Calculated properties

Compound  Space group  Theory  net spin moment [Bohr magnetons per atom]
Fe2Co5Si  Pbam  DFT (r2SCAN)  1.65
LaCo  R-3m  r2SCAN+rVV10  0.99
KMnPaO5  C2/c  r2SCAN+U  0.38
Cs2AcUS4  P2/m  r2SCAN+rVV10  0.38